crystal  symmetry  method  unit-cell volume (Z = 2) [Å³]  volume per atom [Å³]
RbLiSe  P4/nmm  DFT-PBEsol  154.7  25.79